Crystal & Space group & Theory & Result \\
\hline
orthorhombic ScK5O4 & Pmmn & r2SCAN+rVV10 & unit cell volume (Z = 2) 407.0 Å³ \\
tetragonal NiMgCs2F6 & P4/mmm & PBE+U & unit cell volume 152.8 Å³; number of formula units Z 1 \\
trigonal Al2InP3 & P3m1 & DFT (PBEsol) & unit cell volume 132.1 Å³; number of formula units Z 1 \\
cubic AuCaBaAs & F-43m & DFT (PBEsol) & unit cell volume (16 atoms) 426.9 Å³ \\
orthorhombic Nb8B4Sn2SeS & Imm2 & SevenNet-l3i5 (machine-learned potential) & cell volume (32 atoms) 504.8 Å³; volume per atom 15.77 Å³ \\
cubic AlNiTiLi & F-43m & DFT (r2SCAN) & unit-cell volume (Z = 4) 205.1 Å³ \\
tetragonal Ge4S2SeTe & I-4m2 & MACE-MPA-0 (machine-learned potential) & conventional cell volume (16 atoms) 361.8 Å³; volume per atom 22.61 Å³ \\
ScO2 & C2/m & DFT (r2SCAN) & unit-cell volume (12 atoms) 126.5 Å³ \\
hexagonal Ir3Ni2Eu & P6/mmm & DFT (r2SCAN) & unit cell volume 95.40 Å³; number of atoms in the cell 6 \\
Cs3KF4 & Pm-3m & DFT (r2SCAN) & unit cell volume 204.5 Å³; number of formula units Z 1 \\
orthorhombic CoSrSiO4 & Pnma & PBE+U & unit-cell volume (Z = 4) 383.9 Å³ \\
hexagonal Nb2TaHfC4 & P-6m2 & DFT (PBE) & cell volume (Z = 1) 108.6 Å³ \\
cubic Al5Bi3O12 & Ia-3d & DFT (r2SCAN) & cell volume V (Z = 8) 1846 Å³; volume per atom 11.54 Å³ \\
cubic NaRb2NF6 & Fm-3m & r2SCAN+rVV10 & cell volume V (40 atoms) 545.7 Å³ \\
Zr2Mn2Si2C & C2/m & DFT (r2SCAN) & volume of the conventional unit cell 197.5 Å³; number of formula units Z 2; volume per atom 14.11 Å³ \\
MgCd2Zn3S6 & P3m1 & PET-OMAD-S+D3(BJ) (machine-learned potential) & unit cell volume 250.9 Å³; number of atoms in the cell 12 \\